Calculated properties

Mg3PtIn3Ge2 (P-62m, no. 189); r2SCAN; conventional cell volume: 185.0 Å³; number of formula units Z: 1
Pb3SSe2 (C2/c, no. 15); PBEsol; unit cell volume: 658.7 Å³; number of formula units Z: 4
Pb2Fe5O10 (C2/m, no. 12); r2SCAN; unit cell volume: 409.0 Å³; number of atoms in the cell: 34
KSrPuF6 (P-31c, no. 163); r2SCAN; unit cell volume: 353.0 Å³; number of formula units Z: 2
ZrHf3Si4 (Cmc21); MACE-MPA-0 (machine-learned potential); unit cell volume (32 atoms): 548.9 Å³
Bi4Zr3O12 (I4/mmm, no. 139); rev-vdW-DF2; cell volume (Z = 2): 545.2 Å³
ReRh2 (Cmcm, no. 63); PET-OMat-S (machine-learned potential); unit-cell volume: 170.6 Å³; number of atoms in the cell: 12
YGa2InN4 (P2/m, no. 10); PET-MAD-S 1.6 (machine-learned potential); cell volume: 91.42 Å³; number of formula units Z: 1